{"formula": "C22H22CuN8O4", "sg": "P-1", "xc": "r²SCAN+rVV10 shifted to the HSE06 gap", "n(589 nm) at 51° from the a axis": 1.47, "refractive index n for 589 nm light polarised at 33° to the c axis": 1.81, "refractive index for 589 nm light polarised at an angle of 38° to the b-axis": 2.07}
{"formula": "monoclinic RbTlS3", "sg": "P21", "xc": "r²SCAN+rVV10 shifted to the HSE06 gap", "RI (λ = 589 nm, ⊥ ab plane)": 2.54, "index of refraction for b-polarized light (589 nm)": 2.92, "a-axis refractive index at 589 nm": 3.06}
{"formula": "Ag2CuPO4", "sg": "P1", "xc": "r²SCAN shifted to the HSE06 gap", "n(589 nm) at 52° from the a axis": 2.19, "refractive index n for 589 nm light polarised at 18° to the c axis": 2.28, "n(589 nm) at 47° from the a axis": 2.53}
{"formula": "tetragonal boropollucite CsSi2BO6", "xc": "r²SCAN shifted to the HSE06 gap", "ordinary index n_o at 589 nm (E ⊥ c)": 1.59, "refractive index along the c axis at 589 nm": 1.60}